DFT-PBEsol run on AlNi2 (#139) finished: cell volume V (Z = 2) = 67.35 Å³
PET-MAD-S 1.6 (machine-learned potential) run on InCu3O2 (P2) finished: cell volume V = 182.8 Å³, number of formula units Z = 2